Calculations on FeCr2 (No. 2) with r2SCAN meta-GGA yield a net spin moment of 0.00 μ_B/atom.
Calculations on InScS3 (No. 11) with r²SCAN+rVV10 yield an average electron effective mass of 1.10 m_e.
Calculations on AgSbSeS (No. 160) with HSE06 hybrid DFT yield a calculated minimum direct band gap of 1.88 eV, a calculated electronic band gap Eg with SOC included of 1.44 eV and a calculated direct band gap with SOC of 1.56 eV.
With r2SCAN meta-GGA, we obtain for CrN (No. 59) an occupation n_3d per Cr atom of 4.5, an occupied Cr 3d band centre relative to EF of -3.18 eV, an occupation n_2p per N atom of 4.1 and an occupied N 2p band centre relative to EF of -5.38 eV.
With r2SCAN meta-GGA, we obtain for neutral V_Ta in TaBa2N3 (No. 15) (Ta-rich limit) an unrelaxed defect formation energy of 13.65 eV and a variation of the total magnetic moment of 1 Bohr magnetons.
Calculations on HfTiInN (P63mc) (no spin) with r2SCAN meta-GGA yield a density ρ of 9.49 g cm⁻³, a cohesive energy of 5.71 eV per atom and an electronic density of states at the Fermi level N(EF) of 0.424 per eV per atom.
Calculations on IrRu3Sc2 (No. 194) with r2SCAN meta-GGA yield an optical reflectivity R at 450 nm of 61 %, an optical reflectivity R at 550 nm of 65 %, an optical reflectivity R at 633 nm of 67 % and an optical reflectivity R at 650 nm of 67 %.
With HSE06 hybrid DFT, we obtain for PtNiCuO4 (No. 74) a calculated minimum direct band gap of 1.39 eV.
Calculations on tetragonal WO3 (No. 130) with r2SCAN meta-GGA yield an avg. Bader vol. (W) of 8.9 Å^3 and an avg. Bader vol. (O) of 14.6 Å^3.
With r2SCAN meta-GGA, we obtain for Ni2Ge (P63/mmc) (remark: metallic, and in good metals electrons carry most of the heat) a bulk/shear modulus ratio of 3.86, a longitudinal acoustic velocity of 5.40 km s⁻¹, a vt of 2.37 km s⁻¹, a Debye sound velocity vD of 2.67 km s⁻¹, a Debye temperature θD of 353 K and a minimal lattice thermal conductivity (k_min) of 1.1 W m-1 K-1.
With r2SCAN meta-GGA, we obtain for In2ScLa3 (No. 72) a net spin moment of 0.37 μ_B/atom.
Calculations on ZnHf3N (No. 63) with r2SCAN meta-GGA yield a worst-axis ρ0λ of 27.6 ×10⁻¹⁶ Ω m².
With r2SCAN meta-GGA, we obtain for Zn2RuY (No. 62) a σ_abs/V for a small spherical nanoparticle in water at λ = 400–700 nm of 16 μm²/μm³ and a σ_abs/V for a small spherical nanoparticle in water at λ = 700–1350 nm of 4.6 μm²/μm³.
With r2SCAN meta-GGA, we obtain for Ga2Zn2CaBa (No. 164) a worst-axis ρ0λ of 27.0 ×10⁻¹⁶ Ω m².
Calculations on MnCu6Au12 (R-3) with r2SCAN meta-GGA yield a calculated electronic band gap Eg with SOC included of 0.00 eV.
Calculations on RhRuP (No. 216) with r2SCAN meta-GGA yield an occupation n_4d per Ru atom of 7.3, an occupied Ru 4d band centre relative to EF of -2.45 eV, an occupation n_4d per Rh atom of 8.2, an occupied Rh 4d band centre relative to EF of -2.85 eV, an occupation n_3p per P atom of 3.3 and an occupied P 3p band centre relative to EF of -5.57 eV.
With r²SCAN+D3(BJ), we obtain for BiSb3As4Se4 (Cm) an atomic volume of 26.8 Å³/atom.
With r²SCAN+rVV10, we obtain for Bi4Ru (No. 125) a bulk elastic modulus of 70 GPa.
Calculations on Co3Ta (No. 139) with r2SCAN meta-GGA yield an enthalpy of formation of -0.05 eV per atom.
Calculations on C30H22Br8Cd2N4O12 (No. 2) with r²SCAN+rVV10 yield a splitting of the top two valence bands of 0.00 eV.
Calculations on AuCu3Mg4 (No. 123) with r2SCAN meta-GGA yield an interband ε2 at 3 eV of 4.2 and an interband ε2 at 5 eV of 3.4.
Calculations on CoCu2B2O6 (No. 14) with r²SCAN+U shifted to the HSE06 gap yield a long-wavelength limit of the optical refractive index n∞ of 1.91, an optical permittivity ε_opt of 3.64, a refractive index at a wavelength of 589 nm of 1.98, a birefringence Δn at long wavelengths of 0.265, a birefringence at 589 nm of 0.330 and an Abbe value of 15.
Calculations on ScB2(0001) (P6/mmm) deposited on InP(111)B (F-43m) with r²SCAN+rVV10 with HSE06 band edges (remark: this method failed a lab check: a barrier's change between two metals on one substrate) yield a φBn of 0.380 eV and a φBp of 1.00 eV.
With r²SCAN+rVV10, we obtain for InGaSb2(001) (P-4m2) [zincblende (100)] covered by NaMgAs(001) (P4/nmm) an interface separation energy of 0.606 J m⁻², a smallest cross-interface atomic separation of 2.58 angstrom and an interface dipole of -2.14 eV.